According to DFT-r2SCAN, Bi(IO3)(SO4) (No. 14) has a net magnetic moment μ of 0.00 Bohr magnetons per atom. According to r2SCAN+U, Rb2Li2PuO4 (C2/m) has a net magnetic moment μ of 0.00 Bohr magnetons per atom.